First-principles data

| compound | space group | case | measured | functional | remark | result |
|---|---|---|---|---|---|---|
| Pt6 Ti1 W1 | #187 | - | - | HSE06 | - | lowest zone-center optical phonon frequency (negative if imaginary) 68.34 1/cm |
| Co2 Ga2 Y1 | #129 | - | - | r2SCAN | - | absorption cross section per particle volume (C_abs/V) for a small sphere immersed in water, 400 to 700 nm 22 μm²/μm³; absorption cross section per particle volume (C_abs/V) for a small sphere immersed in water, 700 to 1350 nm 4.7 μm²/μm³ |
| Al1 Ni1 Te1 | #160 | - | - | r²SCAN+rVV10 | - | K0 49 GPa |
| lead aluminate | #40 | - | - | r2SCAN | - | Ps 98.7 μC/cm2; ferroelectric switching barrier (upper bound) 144 meV atom⁻¹; potential-well depth of the polar phase (upper limit) 110 meV atom⁻¹; ideal polarisation reversal field (upper limit) 57.9 MV/cm; total-energy difference E(nonpolar reference) − E(polar) 110 meV atom⁻¹ |
| Ir2 Ni1 O6 | #150 | - | - | r²SCAN+U | - | closest Ir–O contact distance 1.95 Å; closest Ni–O contact distance 1.95 Å |
| C18H14Br4 | #2 | - | - | r²SCAN+rVV10 | - | energy above the ground-state hull 226 meV atom⁻¹; E_coh per atom 4.85 eV per atom; mass per unit volume 2.20 g/cm³ |
| Rh3Bi2Se2 | C2/m | (001) surface, ending in 2 Se over RhBi | - | r2SCAN | - | E_vac − EF 4.4 eV |
| Ir1 Ru5 Tc2 | #38 | - | - | r2SCAN | - | closest Tc–Ru contact distance 2.65 Å; closest Tc–Ir contact distance 2.67 Å |
| C8H7CuF3N4O4S | Cc | - | - | r²SCAN+rVV10 | - | calculated minimum direct energy gap 1.93 eV |
| Cl6 Cu1 Li1 Rb2 | #225 | - | - | r2SCAN | - | density-of-states mass of conduction electrons 1.6 m₀; conduction-band effective DOS at 300 K 5.1e+19 cm^-3; gap to the next-higher conduction band in the same spin channel 0.21 eV; hole effective mass mp* 1.8 m₀; m*_DOS,h 3.5 m₀; effective density of states in the valence band at 300 K 1.6e+20 cm^-3 |
| Co8 Hf1 Sc3 | #160 | - | - | r2SCAN | - | Sc 3d orbital occupancy per atom 2.0; mean energy of the filled scandium 3d states measured from the Fermi level -2.27 eV; Hf 5d orbital occupancy per atom 3.2; mean energy of the filled hafnium 5d states measured from the Fermi level -2.67 eV; Co 3d orbital occupancy per atom 7.8; mean energy of the filled cobalt 3d states measured from the Fermi level -2.45 eV |
| monoclinic GaAlO3 | #12 | Mg(Ga) | - | HSE06 | further charges may be stable | spectral width of the emission at T = 300 K (e⁻ capture, initial q = 0) 0.78 eV |
| Hf2Ni2GaSb | I-42d | holes | - | r²SCAN + SOC | The undoped crystal's own electrons and holes change the coefficient by 10 μV/K or more up to 10¹⁹ per cm³ at 600 K and up to 10²⁰ at 900 K, and the second set's often at heavier doping and lower temperature too. Those values, of which some even have their sign reversed, hang on the gap, and on giving electrons and holes the same relaxation time. HSE06 gives these bands a gap of 0.50 eV | thermoelectric power at 900 K and a carrier density of 1e+18 cm⁻³ -125 μV K⁻¹; thermoelectric power at 900 K and a carrier density of 1e+19 cm⁻³ 37 μV K⁻¹; thermoelectric power at 900 K and a carrier density of 1e+20 cm⁻³ 332 μV K⁻¹; thermoelectric power at 900 K and a carrier density of 1e+21 cm⁻³ 168 μV K⁻¹ |
| K1 Na3 Se2 | #115 | - | - | HLE16 | - | calculated band gap 3.7 eV |
| Al2 Cr1 S4 | #2 | - | - | r2SCAN | - | ΔE to next VB (same spin) 1.00 eV |
| I6 Mn1 U1 | #162 | - | - | r²SCAN+U+rVV10 | - | magnetic moment per atom 0.0 μB per atom |
| Mg6IrZn5 | P2/m | - | - | r2SCAN | - | DOS(EF) (with SOC) 0.29 per eV per atom; spin-orbit-corrected cohesive energy E_coh 2.16 eV per atom |
| Mn4 Ti1 W1 | #164 | - | - | PBEsol | - | K0 280 GPa |
| Mo5 Sb4 | #87 | - | - | r2SCAN | - | shear modulus 60.8 GPa; modulus of elasticity in tension 156 GPa; ν 0.28; mass per unit volume 9.01 g/cm³; bulk modulus under hydrostatic loading 119 GPa; A^U 1.2 |
| Al2 Ir2 Ni1 Zn1 Zr3 | #38 | - | - | MACE-MPA-0 (machine-learned potential) | - | K0 141 GPa |
| Ge1 N4 Sn1 Zn2 | #82 | - | - | r²SCANh | - | magnetic moment per atom 0.0 μB per atom |
| Ga2 Ni5 Pt2 | #12 | - | - | r2SCAN | - | Ga 4p orbital occupancy per atom 2.5; mean energy of the filled gallium 4p states measured from the Fermi level -4.52 eV |
| Au1 Pt1 Rh1 Sc1 | #47 | - | - | r2SCAN | - | Vzz(Sc) -0.68 ×10²¹ V/m²; asymmetry parameter of the electric field gradient at Sc 0.20; Sc quadrupolar coupling magnitude 3.59 MHz; highest nuclear quadrupole resonance frequency of scandium 0.767 MHz; Vzz(Rh) -3.47 ×10²¹ V/m² |
| Mn1 Nb1 Te2 | #64 | - | - | r²SCAN+rVV10 | - | DOS(EF) (with SOC) 0.25 per eV per atom |
| Ag1 Ba3 O6 Pd1 | #167 | - | - | r2SCAN | - | Ag 4d orbital occupancy per atom 9.7; mean energy of the filled silver 4d states measured from the Fermi level -3.00 eV; Ba 5p orbital occupancy per atom 5.8; mean energy of the filled barium 5p states measured from the Fermi level -11.30 eV; Pd 4d orbital occupancy per atom 7.9; mean energy of the filled palladium 4d states measured from the Fermi level -4.18 eV |
| C14H10HgN6S2 | #15 | - | - | r²SCAN+rVV10 | - | density-of-states mass of conduction electrons 2.6 m₀; conduction-band effective DOS at 300 K 1.1e+20 cm^-3; energy separation to the next conduction band 0.00 eV; hole effective mass mp* 17 m₀; m*_DOS,h 7.6 m₀; effective density of states in the valence band at 300 K 5.2e+20 cm^-3 |
| beta-lead phosphate | - | - | Pb3(PO4)2 (C2/c): refractive index = 1.97 | r²SCAN shifted to the HSE06 gap + SOC | - | long-wavelength limit of the optical refractive index n∞ 2.09; optical dielectric constant 4.39; RI at 589 nm 2.15; birefringence in the long-wavelength limit 0.021; birefringence Δn at 589 nm 0.027; νd 26 |
| Nb1 Zn13 | #12 | - | - | r2SCAN | - | Vzz(Nb) -5.82 ×10²¹ V/m²; asymmetry parameter of the electric field gradient at Nb 0.70; Nb quadrupolar coupling magnitude 45.0 MHz; highest nuclear quadrupole resonance frequency of niobium 7.20 MHz |
| chalcopyrite CuBTe2 | - | H(i) | - | r²SCAN, against HSE06's band edges | - | defect donor level below the conduction band edge 1.79 eV; formation energy of H_i⁺ at the VBM 1.78 eV |
| (001)-oriented dihafnium silicide surface | #140 | - | - | PBEsol | - | E_surf 2.5 J/m² |
| K1 O2 Rh1 | #166 | - | - | r2SCAN | - | effective mass of holes in the a–b plane 5.4 m₀ |
| K4BaPu3O12 | Im-3m | - | - | r²SCAN shifted to the HSE06 gap | - | α_dir(589 nm) 0.00 per μm; ideal solar cell efficiency η (thickness L = 0.5 μm, direct absorption) 15.8 % |